{"compound": "Ag₃TcI₂F₆", "space_group": "P-1, no. 2", "method": "r²SCAN", "sizes of spin moments (with spin-orbit coupling, Tc) [μB]": 1.44, "net spin moment (with spin-orbit coupling) [μB per formula unit]": 2.10}
{"compound": "SrGaOsO₆", "space_group": "P312, no. 149", "method": "r²SCAN", "sizes of spin moments (with spin-orbit coupling, Os) [μB]": 0.34}
{"compound": "NaAg₂TeCl₈", "space_group": "P2/m, no. 10", "method": "r²SCAN+rVV10", "sizes of spin moments (with spin-orbit coupling, Ag) [μB]": 0.21, "net spin moment (with spin-orbit coupling) [μB per formula unit]": 1.00}
{"compound": "CsEuI2Cl", "space_group": "P4/mbm", "method": "r²SCAN+rVV10", "sizes of spin moments (with spin-orbit coupling, Eu) [μB]": 6.82}
{"compound": "Ba₂NiOsO₆", "space_group": "P-3m1, no. 164", "method": "r²SCAN+U", "sizes of spin moments (with spin-orbit coupling, Ni) [μB]": 1.70, "sizes of spin moments (with spin-orbit coupling, Os) [μB]": 0.84, "net spin moment (with spin-orbit coupling) [μB per formula unit]": 0.03}
{"compound": "Sr₂Fe₃Sb(PO₄)₆", "space_group": "R3, no. 146", "method": "r²SCAN+U", "sizes of spin moments (with spin-orbit coupling, Fe) [μB]": 4.06, "net spin moment (with spin-orbit coupling) [μB per formula unit]": 5.00}
{"compound": "TiNiPt₃", "space_group": "C2/m, no. 12", "method": "r²SCAN", "sizes of spin moments (with spin-orbit coupling, Ni) [μB]": 0.65, "net spin moment (with spin-orbit coupling) [μB per formula unit]": 0.76}
{"compound": "NaTlTcF₆", "space_group": "P-31c, no. 163", "method": "r²SCAN", "sizes of spin moments (with spin-orbit coupling, Tc) [μB]": 1.73}